DFT results

Within DFT (r2SCAN), ordered TiGe0.5Si1.5 (Pmmn, #59) is found to have a temperature derivative of thermal pressure in the a direction at 300 K of 4.1 MPa/K, a thermal pressure slope ∂P_th/∂T along b at 300 K of 3.9 MPa/K and a c-axis thermal pressure coefficient at 300 K of 3.0 MPa/K.